| crystal | symmetry | case | measured | method | remark | result |
|---|---|---|---|---|---|---|
| ZrMoS4 | P-3m1 | neutral S interstitial, 48-atom cell | - | hybrid DFT (HSE06) | doubtful: the cells may differ in a second way, such as a distortion that only some of them made, so their differences needn't come from the stated change | electronic density of states near the Fermi level (within about 0.4 eV) 0.195 states/eV per atom |
| monoclinic AgSnGe2Te4 | P2/m, no. 10 | under uniaxial strain of -0.75% in the [010] direction | - | DFT (r2SCAN) | - | maximum first-shell Te–neighbour separation r_max 3.068 Å |
| C9H10N4O2 | P-1 | - | - | r2SCAN+rVV10 shifted to the HSE06 gap | - | theoretical optical absorption onset relative to E_g 0.03 eV; optical absorption edge at 10 μm⁻¹ (direct transitions only) 3.14 eV; direct absorption coefficient at 589 nm 0.00 per μm; ideal PCE at 0.5 μm absorber thickness (direct transitions only) 3.7 % |
| monoclinic La6Ga2C | P21/c, no. 14 | - | - | DFT (r2SCAN) | - | orbital-resolved DOS at E_F for La 5d (eV⁻¹ per La atom) 0.90; orbital-resolved DOS at E_F for La 4f (eV⁻¹ per La atom) 0.095; orbital-resolved DOS at E_F for Ga 4s (eV⁻¹ per Ga atom) 0.015; orbital-resolved DOS at E_F for Ga 4p (eV⁻¹ per Ga atom) 0.42; orbital-resolved DOS at E_F for C 2p (eV⁻¹ per C atom) 0.20 |
| rhombohedral GeSi11C2 | R3m, no. 160 | under uniaxial strain of -2.4% in the [0001] direction | - | DFT-PBEsol | - | minimum optical phonon frequency ω_min at the Γ point (imaginary modes negative) 54.85 cm^-1 |
| Au3NbTe4 | P-43m | holes | - | r2SCAN + spin-orbit coupling | The undoped crystal's own electrons and holes change the coefficient by 10 μV/K or more up to 10¹⁸ per cm³ at 900 K, and the second set's often at heavier doping and lower temperature too. Those values hang on the gap, and on giving electrons and holes the same relaxation time. r2SCAN usually makes a gap too narrow. HSE06 gives these bands a gap of 1.46 eV | thermoelectric power (TEP) at 600 K with doping of 1e+18 per cubic centimetre 524 μV K⁻¹; thermoelectric power (TEP) at 600 K with doping of 1e+19 per cubic centimetre 330 μV K⁻¹; thermoelectric power (TEP) at 600 K with doping of 1e+20 per cubic centimetre 165 μV K⁻¹; thermoelectric power (TEP) at 600 K with doping of 1e+21 per cubic centimetre 96 μV K⁻¹ |
| orthorhombic Sr3Pt3Zn | Cmcm, no. 63 | - | - | DFT (r2SCAN) | - | (ρλ)_max (worst transport axis) 30.8 ×10⁻¹⁶ Ω m² |
| cubic Cs2PbZnBr6 | Fm-3m, no. 225 | - | - | r2SCAN+rVV10 | - | energy offset between the first and second valence bands 0.57 eV |
| a-In2O3-SiO2-Ga2O3 (39.8 mol% In2O3 and 16.4 mol% Ga2O3, balance SiO2) | - | - | - | DFT (r2SCAN) | a learned potential made the glass | static relative permittivity ε_r 10.939 |
| 27R-SiC | R3m | +1.5% uniaxial strain along [1-100] | unstrained SiC (6H, P63mc): band gap 3.05 eV (approximate) | DFT-PBEsol | - | theoretical E_gap 1.80 eV |
| hexagonal BaAuZn | P-6m2, no. 187 | - | - | DFT (r2SCAN) | - | (ρλ)_max (worst transport axis) 15.9 ×10⁻¹⁶ Ω m² |
| rhombohedral Sc2NiCu3 | R-3m, no. 166 | - | - | DFT (r2SCAN) | - | ω_p 4.61 eV; root-mean-square Fermi velocity 4.32 ×10⁵ m/s; ρλ 10.3 ×10⁻¹⁶ Ω m²; ħω_p,min 3.55 eV; ħω_p (max) 5.06 eV; electrical resistivity times electron mean free path (ρ·λ) for transport along the best axis 8.90 ×10⁻¹⁶ Ω m² |
| tetragonal SrPd2P2 | P4/mmm, no. 123 | - | - | DFT (r2SCAN) | - | bulk modulus K 100 GPa |
| YSc2SnC | P4/mmm | - | - | DFT-PBEsol | - | volume 19.6 Å3/atom |
| NiIrVS4 | Imma | - | - | DFT (r2SCAN) | - | DOS at E_F with SOC 0.51 per eV per atom; binding energy per atom relative to free atoms (SOC included) 4.64 eV/atom |
| tetragonal MnAu4 | I4/m, no. 87 | - | - | r2SCAN+DMFT at 600 K with a fixed double counting | - | visible light transmittance of a 10 nm metal film (DMFT) 26 %; paramagnetic gap from the DMFT optics calculation 0.0 eV; DMFT optical spectral weight below 0.5 eV relative to band theory 147 %; α_DMFT(λ = 5000 nm) 34.1 per μm; DMFT reflectance at 5000 nm 87 %; α_sol (flat surface, DMFT) 30.7 % |